Task: estimate the r2SCAN+rVV10 result for TiSnSe4 [P2/m].
Answer: dip position in the reflection spectrum 430 nm and reflectance at the dip 26 %

Task: estimate the RS-DDH result for KClF₂ [C2/m, monoclinic].
Answer: theoretical energy gap 8.24 eV

Task: estimate the DFT-r2SCAN result for Zr₂B [C2/m, monoclinic].
Answer: volume per atom 17.1 A^3/atom

Task: estimate the r2SCAN+rVV10 result for amorphous Hf37La31Al25Si7 oxide (remark: a learned potential made the glass; this method failed its lab check; its conductivities tend to be low).
Answer: vibrational thermal conductivity at 100 K in the Allen–Feldman model 0.370 W/mK, vibrational thermal conductivity at 150 K in the Allen–Feldman model 0.509 W/mK, vibrational thermal conductivity at 200 K in the Allen–Feldman model 0.612 W/mK, vibrational thermal conductivity at 250 K in the Allen–Feldman model 0.686 W/mK, vibrational thermal conductivity at 400 K in the Allen–Feldman model 0.805 W/mK and vibrational thermal conductivity at 500 K in the Allen–Feldman model 0.841 W/mK

Task: estimate the r2SCAN+rVV10 result for SrCa8Bi6 [R-3].
Answer: C11 57.4 GPa, C12 26.4 GPa, C13 25.2 GPa, C33 30.3 GPa, C44 24.5 GPa and C14 0.0 GPa

Task: estimate the DFT-r2SCAN result for Hf2SiP3 [P-4m2].
Answer: imaginary part of the interband dielectric function at 3 eV 17 and imaginary part of the interband dielectric function at 5 eV 15

Task: estimate the DFT-r2SCAN result for InTiIrO₆ [P4₂nm, tetragonal].
Answer: largest sphere-integrated spin magnetic moment 0.77 Bohr magnetons and energy of the most stable non-altermagnetic spin configuration with respect to the most stable altermagnetic one -31 meV per magnetic atom

Task: estimate the r2SCAN+rVV10 with HSE06 band edges result for AlGaN₂(100) [wurtzite (11-20)]/Cu₃VS₄(100).
Answer: valence-band edge of AlGaN₂ above that of Cu₃VS₄ -0.143 eV and conduction-band edge of AlGaN₂ above that of Cu₃VS₄ 2.24 eV

When Ga2O3 (β, C2/m) is measured, the thermal conductivity is 21 W/(m K) and the thermal conductivity is 0.2 W/(cm K).
Q: What does DFT-r2SCAN give for α-Ga₂O₃?
A: The a-axis lattice thermal conductivity at room temperature (r2SCAN, phonon BTE) is 14.19 W/mK, the κL along b at room temperature (r2SCAN, phonon BTE) is 14.19 W/mK, the lattice thermal conductivity κL in the c direction at room temperature from the phonon BTE with the r2SCAN functional is 16.95 W/mK, the phonon mean free path at 50% cumulative lattice thermal conductivity at room temperature (BTE, r2SCAN) is 60.8 nm, the isotopically pure average lattice thermal conductivity at room temperature (r2SCAN, BTE) is 15.23 W/mK and the four-phonon (4ph) share of scattering among the phonons responsible for heat transport at room temperature from the Peierls–Boltzmann equation in r2SCAN is 4.7 %.

Task: estimate the r2SCAN+rVV10 result for BeCdSi2P4 [Ama2] (remark: doubtful: it includes the strain energy of another functional's geometry).
Answer: E_f -0.20 eV atom⁻¹

Q: What does r2SCAN shifted to the HSE06 gap give for Na₂NbO₃F [P4/nmm, tetragonal]?
A: The photon energy hν at the 1 per micron onset of direct absorption is 4.10 eV, the theoretical E_onset − Eg is 0.88 eV, the photon energy hν at the 10 per micron onset of direct absorption is 5.13 eV, the optical absorption coefficient for vertical transitions at a wavelength of 589 nm is 0.00 per μm and the photovoltaic efficiency limit of a 0.5 μm film from direct optical transitions is 0.0 %.

Q: What does DFT-HSE06 give for AgHg₂AlS₄ [I4̄2m, tetragonal]?
A: The theoretical lowest direct bandgap is 1.61 eV.